crystal; space group; functional; result
Cd2OSe; I-42d, #122; HSE06+SOC; "S_a (undoped, 600 K) -630 μV K⁻¹; S_a (undoped, 900 K) -418 μV K⁻¹; intrinsic Seebeck coefficient along the c axis at 600 K -500 μV K⁻¹; intrinsic Seebeck coefficient along the c axis at 900 K -350 μV K⁻¹"
W6MoSe6S8; R3; r2SCAN+rVV10; bulk modulus B 55 GPa
Sb4As3; R-3m; r2SCAN+rVV10; DOS at E_F with SOC 0.10 per eV per atom
Sc3CSe2; Immm; r2SCAN; "plasma frequency ω_p 3.50 eV; Fermi velocity v_F (rms) 4.97 ×10⁵ m/s; resistivity–mean free path product (ρλ) 20.7 ×10⁻¹⁶ Ω m²; min. plasma freq. 2.52 eV; maximum Drude plasma frequency 4.20 eV; resistivity–mean free path product along the best axis 15.6 ×10⁻¹⁶ Ω m²"